| Formula | Space group | Method | Result |
|---|---|---|---|
| zincblende GaN | - | PBEsol | unit cell volume (8 atoms) 91.11 Å³ |
| Hf2Au | I4/mmm | r²SCAN+D4 | unit cell volume 121.1 Å³; number of formula units Z 2; volume per atom 20.19 Å³ |
| Ge5Te6 | R-3m | r2SCAN | unit cell volume (hexagonal axes) 914.4 Å³; number of atoms in the cell 33 |
| TaSi3Ge4 | P-43m | PBEsol | unit cell volume 180.8 Å³; number of formula units Z 1; volume per atom 22.60 Å³ |
| NiGe | Pmmn | r2SCAN | unit cell volume (4 atoms) 51.76 Å³ |
| Ga2PAs | F-43m | GFN1-xTB (tight binding) | unit cell volume 1483 Å³; number of atoms in the cell 64 |
| AlBNSb | P-6m2 | PBE+D3 | unit cell volume (4 atoms) 68.61 Å³ |
| Hf2SnSe6 | P-3m1 | PBE+D3(BJ) | unit cell volume 223.3 Å³; number of formula units Z 1 |